First-principles data

* xenotime YPO4 (I41/amd): r²SCAN vibrational Helmholtz energy A_vib at 50 K 90 meV atom⁻¹, vibrational Helmholtz energy A_vib at 100 K 89 meV atom⁻¹, vibrational Helmholtz energy A_vib at 200 K 83 meV atom⁻¹, vibrational Helmholtz energy A_vib at 298 K 70 meV atom⁻¹, vibrational Helmholtz energy A_vib at 600 K -1 meV atom⁻¹, vibrational Helmholtz energy A_vib at 1000 K -147 meV atom⁻¹
* AlCl4 (C2/m): r2SCAN+rVV10 vibrational Helmholtz energy A_vib at 50 K 38 meV atom⁻¹, vibrational Helmholtz energy A_vib at 100 K 33 meV atom⁻¹, vibrational Helmholtz energy A_vib at 200 K 14 meV atom⁻¹, vibrational Helmholtz energy A_vib at 298 K -16 meV atom⁻¹, vibrational Helmholtz energy A_vib at 600 K -147 meV atom⁻¹, vibrational Helmholtz energy A_vib at 1000 K -380 meV atom⁻¹
* LaRhSbO6 (P312): r²SCAN vibrational Helmholtz energy A_vib at 50 K 67 meV atom⁻¹, vibrational Helmholtz energy A_vib at 100 K 65 meV atom⁻¹, vibrational Helmholtz energy A_vib at 200 K 55 meV atom⁻¹, vibrational Helmholtz energy A_vib at 298 K 38 meV atom⁻¹, vibrational Helmholtz energy A_vib at 600 K -49 meV atom⁻¹, vibrational Helmholtz energy A_vib at 1000 K -220 meV atom⁻¹
* Ba3Mg2As4 (C2/m): r2SCAN+rVV10 vibrational Helmholtz energy A_vib at 50 K 25 meV atom⁻¹, vibrational Helmholtz energy A_vib at 100 K 19 meV atom⁻¹, vibrational Helmholtz energy A_vib at 200 K -5 meV atom⁻¹, vibrational Helmholtz energy A_vib at 298 K -41 meV atom⁻¹, vibrational Helmholtz energy A_vib at 600 K -193 meV atom⁻¹, vibrational Helmholtz energy A_vib at 1000 K -454 meV atom⁻¹
* AgInS2 (R-3m): r²SCAN vibrational Helmholtz energy A_vib at 50 K 31 meV atom⁻¹, vibrational Helmholtz energy A_vib at 100 K 25 meV atom⁻¹, vibrational Helmholtz energy A_vib at 200 K 2 meV atom⁻¹, vibrational Helmholtz energy A_vib at 298 K -31 meV atom⁻¹, vibrational Helmholtz energy A_vib at 600 K -176 meV atom⁻¹, vibrational Helmholtz energy A_vib at 1000 K -427 meV atom⁻¹
* RhIn3 (P4_2/mnm): r²SCAN vibrational Helmholtz energy A_vib at 50 K 20 meV atom⁻¹, vibrational Helmholtz energy A_vib at 100 K 13 meV atom⁻¹, vibrational Helmholtz energy A_vib at 200 K -16 meV atom⁻¹, vibrational Helmholtz energy A_vib at 298 K -56 meV atom⁻¹, vibrational Helmholtz energy A_vib at 600 K -223 meV atom⁻¹, vibrational Helmholtz energy A_vib at 1000 K -505 meV atom⁻¹
* Cs2CO3 (P2_1/c): r²SCAN vibrational Helmholtz energy A_vib at 50 K 73 meV atom⁻¹, vibrational Helmholtz energy A_vib at 100 K 67 meV atom⁻¹, vibrational Helmholtz energy A_vib at 200 K 45 meV atom⁻¹, vibrational Helmholtz energy A_vib at 298 K 15 meV atom⁻¹, vibrational Helmholtz energy A_vib at 600 K -113 meV atom⁻¹, vibrational Helmholtz energy A_vib at 1000 K -334 meV atom⁻¹
* Ag2CdSiS4 (Pmn21): r²SCAN vibrational Helmholtz energy A_vib at 50 K 37 meV atom⁻¹, vibrational Helmholtz energy A_vib at 100 K 31 meV atom⁻¹, vibrational Helmholtz energy A_vib at 200 K 10 meV atom⁻¹, vibrational Helmholtz energy A_vib at 298 K -22 meV atom⁻¹, vibrational Helmholtz energy A_vib at 600 K -159 meV atom⁻¹, vibrational Helmholtz energy A_vib at 1000 K -400 meV atom⁻¹